Calculated properties

Q: What does DFT-r2SCAN give for ZnRhNi2C (space group P4/mmm)?
A: The unscreened plasma frequency is 3.74 eV, the root-mean-square Fermi velocity is 2.94 ×10⁵ m/s, the ρ·λ is 11.4 ×10⁻¹⁶ Ω m², the min. plasma freq. is 3.54 eV, the largest intraband plasma frequency is 4.12 eV and the ρλ product along the best axis is 9.06 ×10⁻¹⁶ Ω m².

Task: estimate the DFT-PBEsol result for PbRh4Y4Si3 (space group I4mm).
Answer: DOS within ~0.4 eV of EF 0.694 states/eV per atom, polycrystalline shear modulus in the Voigt-Reuss-Hill approximation 56.63 GPa, E_VRH 144.3 GPa, maximum zone-centre phonon frequency ω_max of the modelled cell 327.9 cm-1, ΔH_mix relative to YRhSi (P4/nmm) and YRhPb (P4/nmm) 46.34 meV per atom and VRH Poisson's ratio 0.274

Task: estimate the DFT-HSE06 result for TaIr5 (space group C2/m).
Answer: formation energy per atom -0.45 eV per atom

Task: estimate the DFT-r2SCAN result for CoMn2Cr (space group Fm-3m).
Answer: stiffness matrix element C11 170 GPa, stiffness matrix element C12 84.3 GPa and stiffness matrix element C44 121 GPa

Q: What does DFT-HSE06 give for V7Cu12Rb8Cs4SbO32 (space group R3m)?
A: The calculated Eg is 3.32 eV.

Q: What does HSE06 + SOC give for SnKAs (space group P6_3mc)?
A: The intrinsic Saa(600 K) is -728 μV/K, the intrinsic Saa(900 K) is -560 μV/K, the thermopower S (undoped, c direction, 600 K) is 214 μV/K and the thermopower S (undoped, c direction, 900 K) is 240 μV/K.

Q: What does DFT-r2SCAN give for RhPt (space group P4/mmm)?
A: The L* (CIELAB colour) is 91, the a* (CIELAB colour) is 0.00, the b* value is 2 and the C* (CIELAB color) is 2.

Task: estimate the r2SCAN+U result for SnMnTl2F6 (space group R-3).
Answer: Mn–F nearest-neighbor distance 2.12 Å, Sn–F nearest-neighbor distance 2.38 Å and Tl–F nearest-neighbor distance 2.84 Å

Task: estimate the DFT-r2SCAN result for the (001) surface of K3Zn2F7 (space group I4/mmm) (ending in F over K).
Answer: change in distance of the outermost F atoms from the slab midplane on relaxation -0.01 Å

Q: What does r2SCAN+rVV10 give for Ta3MnSe8 (space group Imm2)?
A: The formation energy per atom is -0.83 eV per atom.

Q: What does DFT-r2SCAN give for In3SeS3 (space group I-43m)?
A: The reflectance at a wavelength of 450 nm is 31 %, the reflectance at a wavelength of 550 nm is 24 %, the reflectance at a wavelength of 633 nm is 19 % and the reflectance at a wavelength of 650 nm is 18 %.

Task: estimate the DFT-r2SCAN result for Cs2LiMnC6N6 (space group Fm-3m).
Answer: Li quadrupolar coupling constant CQ (absolute value) 0.0069 MHz, max. NQR freq. (Li) 0.0034 MHz, Vzz at the Mn nucleus 13.5 ×10²¹ V/m², EFG asymmetry (Mn) 0.00, Mn quadrupolar coupling constant CQ (absolute value) 108 MHz and max. NQR freq. (Mn) 32.4 MHz